DFT results

[r2SCAN meta-GGA] InGaAl2O6 (No. 15): density = 4.79 g/cm³, energy relative to competing phases = 105 meV atom⁻¹, crystal binding energy relative to isolated atoms = 5.47 eV atom⁻¹
[r2SCAN+rVV10] lead sesquioxide (Pb2O3) (No. 14): density = 10.01 g/cm³, crystal binding energy relative to isolated atoms = 4.10 eV atom⁻¹ [lab value: density 10.05 g/cm³ (monoclinic)]
[r2SCAN+rVV10] glassy zinc silicon oxide (Si/(Zn+Si) = 0.2) (remark: a learned potential made the glass): density = 4.85 g/cm³
[r2SCAN meta-GGA] dititanium carbide (Ti2C) (No. 166), non-spin-polarized: density = 4.52 g/cm³, crystal binding energy relative to isolated atoms = 6.39 eV atom⁻¹, electronic DOS g(E_F) = 0.671 per eV per atom
[r2SCAN+rVV10] AgSi2P3 (No. 9): density = 3.70 g/cm³, energy relative to competing phases = 8 meV atom⁻¹, crystal binding energy relative to isolated atoms = 4.05 eV atom⁻¹
[r2SCAN meta-GGA] Th6RuSb2 (No. 189): density = 11.07 g/cm³, energy relative to competing phases = -10 meV atom⁻¹, crystal binding energy relative to isolated atoms = 5.88 eV atom⁻¹, electronic DOS g(E_F) = 0.96 per eV per atom
[r2SCAN+rVV10] tin arsenide (SnAs) (No. 12), non-spin-polarized: density = 5.76 g/cm³, crystal binding energy relative to isolated atoms = 3.35 eV atom⁻¹
[r2SCAN meta-GGA] Ag3Mg2AsO6 (No. 12): density = 6.24 g/cm³, energy relative to competing phases = -31 meV atom⁻¹, crystal binding energy relative to isolated atoms = 4.21 eV atom⁻¹
[r2SCAN meta-GGA] Mg7Al22O40 (Cm): density = 3.61 g/cm³, energy relative to competing phases = 41 meV atom⁻¹, crystal binding energy relative to isolated atoms = 6.19 eV atom⁻¹
[r2SCAN meta-GGA] Y2Rh2Sb (Immm): density = 7.954 g/cm³, average nearest-neighbor distance = 2.766 angstrom, lattice constant a = 4.408 angstrom, cell parameter along the b axis = 5.794 angstrom, c-axis lattice parameter = 8.263 angstrom, mean bond length between the Y site and its 15 nearest neighbours = 3.310 angstrom
[r2SCAN+U] Na5NiO4 (No. 61): density = 2.86 g/cm³, energy relative to competing phases = 17 meV atom⁻¹
[r2SCAN meta-GGA] Co3Si7 (Im-3m): density = 5.01 g/cm³, energy relative to competing phases = 125 meV atom⁻¹, crystal binding energy relative to isolated atoms = 4.92 eV atom⁻¹
[HSE06 hybrid DFT] CsRbNa2BrCl3 (Cm): density = 2.838 g/cm³, average nearest-neighbor distance = 2.949 angstrom, lattice constant a = 15.54 angstrom, cell parameter along the b axis = 4.556 angstrom, c-axis lattice parameter = 7.836 angstrom, lattice parameter β (conventional cell) = 108.1 degrees
[r2SCAN meta-GGA] BaTi2Te4 (No. 12): density = 5.44 g/cm³, energy relative to competing phases = 74 meV atom⁻¹, crystal binding energy relative to isolated atoms = 4.07 eV atom⁻¹, electronic DOS g(E_F) = 0.17 per eV per atom
[r2SCAN meta-GGA] HoMo2SbO9 (C2/c): density = 5.16 g/cm³, energy relative to competing phases = -10 meV atom⁻¹
[r2SCAN meta-GGA] Ba3YWAs5 (No. 189): density = 5.91 g/cm³, energy relative to competing phases = 230 meV atom⁻¹, crystal binding energy relative to isolated atoms = 4.23 eV atom⁻¹
[r2SCAN+U] SrV3O8 (C2/m): density = 3.62 g/cm³, energy relative to competing phases = 10 meV atom⁻¹
[r2SCAN+rVV10] CsAlCl4 (Pnma): density = 2.69 g/cm³, energy relative to competing phases = -53 meV atom⁻¹, crystal binding energy relative to isolated atoms = 3.76 eV atom⁻¹
[r2SCAN+rVV10] amorphous Sb34Ge12Se54 (remark: a learned potential made the glass): density = 5.088 g/cm³, Young's modulus E = 20.685 GPa, average CN = 2.703, mean bond distance = 2.607 angstrom, formation energy E_f = -0.148 eV atom⁻¹
[r2SCAN meta-GGA] barium hexaboride (BaB6) (No. 221): density = 4.32 g/cm³, energy relative to competing phases = -503 meV atom⁻¹, crystal binding energy relative to isolated atoms = 6.10 eV atom⁻¹, electronic DOS g(E_F) = 0.01 per eV per atom [lab value: density 4.36 g/cm³ (cubic, 289 K)]
[DFT (PBEsol)] La3Al2In4 (C2/m): density = 6.640 g/cm³, average nearest-neighbor distance = 2.939 angstrom, lattice constant a = 11.39 angstrom, cell parameter along the b axis = 4.836 angstrom, c-axis lattice parameter = 9.188 angstrom, lattice parameter β (conventional cell) = 113.2 degrees
[r2SCAN meta-GGA] Au2HgIn2Sn (P-4m2): density = 10.86 g/cm³, energy relative to competing phases = 24 meV atom⁻¹, crystal binding energy relative to isolated atoms = 2.74 eV atom⁻¹, electronic DOS g(E_F) = 0.31 per eV per atom
[r2SCAN+rVV10] glassy Ge–As–Te (27 at.% Ge, 31 at.% As and 42 at.% Te) (remark: a learned potential made the glass): density = 5.23 g/cm³
[vdW-DF3-opt2] BiB4N4 (No. 166): density = 4.06 g/cm³, electronic DOS g(E_F) = 0.05 per eV per atom